NiAuSi2 (space group P-3m1, trigonal)
functional: r²SCAN
cell volume per atom: 15 A^3/atom

RuSi26C27 (space group F-43m, cubic)
functional: r²SCAN
cell volume per atom: 10 A^3/atom

NaAu2Sb2 (space group C2/m)
functional: r²SCAN+rVV10
cell volume per atom: 24 A^3/atom

Cd2TaN3 (space group Cmc2_1, orthorhombic)
functional: r²SCANh
cell volume per atom: 15 A^3/atom

ZrCo2Al (space group P4/mmm, tetragonal), P4/mmm ordering, 67% unlike pairs
functional: GGA-PBEsol
cell volume per atom: 13 A^3/atom

B3P2Sb (space group P3m1, trigonal), biaxial ε∥ = -0.75%, (0001) plane
functional: revTPSS
cell volume per atom: 13 A^3/atom

Ga7AlAs8 (space group F-43m, cubic)
functional: r²SCAN+rVV10
cell volume per atom: 23 A^3/atom

Ca2Co2GeC (space group Immm)
functional: r²SCAN
cell volume per atom: 18 A^3/atom

MgZnGa4O8 (space group Amm2, orthorhombic)
functional: r²SCAN
cell volume per atom: 9 A^3/atom

Co2Ga3 (space group P-3m1, trigonal)
functional: r²SCAN
cell volume per atom: 13 A^3/atom

La6InAgZn4 (space group I4/mmm, tetragonal)
functional: r²SCAN
cell volume per atom: 27 A^3/atom

LiSm2YTe5 (space group C2/m, monoclinic)
functional: r²SCAN+rVV10
cell volume per atom: 33 A^3/atom